First-principles data

Crystal	Symmetry	Functional	Result
Bi4Pd4Hf3	I-42m	r2SCAN with spin-orbit coupling	uniaxial spin fraction at the CB edge (r2SCAN) 50 %; valley splitting energy at the top of the valence band with the r2SCAN meta-GGA 0.000 meV
LaSbO2I2	Cm	r2SCAN with spin-orbit coupling	uniaxial spin fraction at the CB edge (r2SCAN) 63 %; spin splitting at the bottom of the conduction band with the r2SCAN meta-GGA 23 meV; VB-edge spin splitting Δ_v from r2SCAN 123 meV; linear-in-k spin-splitting parameter of the conduction band edge from r²SCAN 0.43 eV Å; valley splitting energy at the top of the valence band with the r2SCAN meta-GGA 123 meV
HfSeS	P3m1	r2SCAN with spin-orbit coupling	uniaxial spin fraction at the CB edge (r2SCAN) 69 %; spin splitting at the bottom of the conduction band with the r2SCAN meta-GGA 1 meV; VB-edge spin splitting Δ_v from r2SCAN 0.000 meV; split-off energy Δ_0 at the VBM in r²SCAN 0.386 eV; Rashba parameter at the conduction band minimum (r2SCAN) 0.06 eV Å